## LaAuS2 (space group Pnnm)
HSE results
unit cell volume (8 atoms): 206.5 Å³

## MnCoNi6 (space group P4/mmm, tetragonal)
GGA-PBEsol results
unit cell volume: 85.16 Å³
number of atoms in the cell: 8

## ordered Sn0.75Si0.25 (space group Cm, monoclinic)
GFN1-xTB (tight binding) results
unit cell volume (8 atoms): 245.4 Å³
volume per atom: 30.67 Å³

## RePt3S8 (space group C2/m, monoclinic)
rev-vdW-DF2 results
unit cell volume (Z = 2): 436.2 Å³

## CaLaPd2 (space group Pmc21)
r²SCAN results
unit cell volume (Z = 2): 195.3 Å³
volume per atom: 24.41 Å³

## SrNiSb2O6 (space group R3)
r²SCAN results
unit cell volume (hexagonal axes, Z = 3): 436.4 Å³

## rock-salt silver chloride
PET-MAD-S 1.6 (machine-learned potential) results
unit cell volume: 171.6 Å³
number of atoms in the cell: 8
volume per atom: 21.45 Å³

## Li2Cu2In8AsP3S8 (space group Pm)
r²SCAN results
unit cell volume (Z = 1): 560.6 Å³

## Li2Ca2AsSb (space group P4mm, tetragonal)
GGA-PBEsol results
unit cell volume: 173.0 Å³
number of formula units Z: 1
volume per atom: 28.83 Å³

## YAlPAs (space group Cc, monoclinic)
r²SCAN results
unit cell volume (Z = 4): 358.9 Å³

## LaScCuSi2 (space group I-4m2, tetragonal)
PET-MAD-S 1.6 (machine-learned potential) results
unit cell volume (Z = 2): 199.2 Å³

## Ca2Be2ZrN4 (space group R-3m)
r²SCAN results
unit cell volume (hexagonal axes): 300.0 Å³
number of atoms in the cell: 27
volume per atom: 11.11 Å³

## HgAg2I4 (space group I-42m, tetragonal)
HSE results
unit cell volume: 559.8 Å³
number of atoms in the cell: 14

## orthorhombic europium(III) fluoride
optB86b-vdW results
unit cell volume: 205.1 Å³
number of atoms in the cell: 16

## CuNi6O12 (space group I-4m2)
r²SCAN results
unit cell volume (76 atoms): 754.7 Å³

## SrGe5Br12 (space group C2/m, monoclinic)
r²SCAN+rVV10 results
unit cell volume (Z = 2): 1090 Å³
volume per atom: 30.28 Å³

## AuSn2 (space group I4/mmm, tetragonal)
DFT-LDA results
unit cell volume: 133.8 Å³
number of formula units Z: 2

## Ni2Au (space group P-3m1, trigonal)
SevenNet-l3i5 (machine-learned potential) results
unit cell volume (Z = 1): 41.54 Å³

## BaBi3 (space group Pm-3m)
DFT-LDA results
unit cell volume (4 atoms): 126.4 Å³
volume per atom: 31.61 Å³

## Ni2ScSbO6 (space group R3)
r²SCAN+rVV10 results
unit cell volume (hexagonal axes): 321.3 Å³
number of formula units Z: 3
volume per atom: 10.71 Å³

## NiRuAl2 (space group I-4m2, tetragonal)
HSE results
unit cell volume: 102.2 Å³
number of formula units Z: 2

## CaHfAsP (space group R3m, rhombohedral)
r²SCAN results
unit cell volume (hexagonal axes): 261.8 Å³
number of atoms in the cell: 12

## NbWSbP (space group Imm2, orthorhombic)
PET-OMat-S (machine-learned potential) results
unit cell volume (Z = 2): 145.0 Å³

## Ti3S2Se4 (space group P3m1, trigonal)
BEEF-vdW results
unit cell volume (Z = 1): 207.2 Å³
volume per atom: 23.02 Å³

## AgAuBi6 (space group R-3, rhombohedral)
r²SCAN+rVV10 results
unit cell volume (hexagonal axes, 24 atoms): 685.2 Å³

## Zr2NiRu (space group P4/mmm, tetragonal)
r²SCAN results
unit cell volume: 67.52 Å³
number of formula units Z: 1

## NiPt2Rh (space group P4/mmm, tetragonal)
optPBE-vdW results
unit cell volume (Z = 1): 57.45 Å³

## Cd2ZnS2Se (space group P3m1, trigonal)
SevenNet-0 (machine-learned potential) results
unit cell volume (6 atoms): 151.9 Å³
volume per atom: 25.31 Å³

## TiPt2Si6 (space group P-3m1, trigonal)
r²SCAN results
unit cell volume: 144.8 Å³
number of formula units Z: 1

## GeSi5N8 (space group I-4)
MACE-MPA-0 (machine-learned potential) results
unit cell volume: 281.5 Å³
number of formula units Z: 2

## HfVSe4 (space group P-3m1, trigonal)
PBE+D3(BJ) results
unit cell volume: 129.2 Å³
number of atoms in the cell: 6

## TaRuRh2 (space group Cmcm, orthorhombic)
MACE-MPA-0 (machine-learned potential) results
unit cell volume (16 atoms): 236.8 Å³
volume per atom: 14.80 Å³